Calculated properties

W₃Mg₂O₈ (space group P6₃mc) / r2SCANh / unit cell volume (26 atoms): 285.0 Å³